ordered NiGe₀.₅Si₀.₅ (space group P2₁/m, No. 11) (spin-orbit: if heavy) was studied in DFT (r2SCAN), where its electrical resistivity of a square nanowire 8 nm wide at 300 K (r2SCAN, with any SOC correction) equals 18.5 μΩ cm.
Ti₃CuO (space group Cmcm, No. 63) was studied in DFT (r2SCAN), where its electrical resistivity of a square nanowire 8 nm wide at 300 K (r2SCAN, with any SOC correction) equals 53.2 μΩ cm, its Drude momentum relaxation time of electrons at 300 K in r2SCAN, with any spin-orbit coupling correction included equals 6.7 fs, its phonon contribution to the resistivity at 77 K from Ziman's formula with the r2SCAN functional and any spin-orbit coupling (SOC) correction equals 13.38 μΩ cm, its ħω_p (r2SCAN, incl. any SOC correction) equals 2.86 eV, its r2SCAN phonon-limited temperature coefficient of resistivity α at 300 K with any correction for spin-orbit coupling equals 0.373 % per K and its ratio of the resistivity along the least conductive direction to that along the most conductive equals 4.68.